SCAN+rVV10 run on Ca1 Ga1 N1 [P4₂/mmc, tetragonal] finished: density of states within about 0.2 eV of the Fermi level = 0.318 states/eV per atom